Q: What does r2SCAN give for gallium aluminum arsenide (GaAl<sub>3</sub>As<sub>4</sub>) [P-43m]?
A: The unit cell volume is 182.8 Å³ and the number of formula units Z is 1.

Task: estimate the r²SCAN+D3(BJ) result for Hf<sub>3</sub>SSe<sub>5</sub> [R3].
Answer: cell volume (hexagonal axes, 27 atoms) 669.6 Å³

Q: What does r2SCAN give for In2Ga3Sc3N8 [Pm]?
A: The unit cell volume is 216.7 Å³ and the number of formula units Z is 1.

Task: estimate the rigid-ion Morse (force field) result for TiSi<sub>2</sub>O<sub>6</sub> [C2].
Answer: unit-cell volume (Z = 2) 258.5 Å³

Task: estimate the r2SCAN result for potassium lanthanum palladium oxide (KLaPdO<sub>3</sub>) [C2/m].
Answer: unit-cell volume 384.5 Å³ and number of atoms in the cell 24

Q: What does r2SCAN give for Sc9In2Al [P4/mmm]?
A: The unit cell volume (Z = 1) is 273.0 Å³ and the volume per atom is 22.75 Å³.

Q: What does MACE-MPA-0 (machine-learned potential) give for cubic Laves phase YNi<sub>2</sub>?
A: The cell volume is 372.2 Å³, the number of formula units Z is 8 and the volume per atom is 15.51 Å³.

Task: estimate the r2SCAN result for platinum gold zirconium oxide (Pt<sub>2</sub>Au<sub>2</sub>ZrO<sub>5</sub>) [P2<sub>1</sub>/m].
Answer: volume of the conventional unit cell (Z = 8) 1074 Å³ and volume per atom 13.42 Å³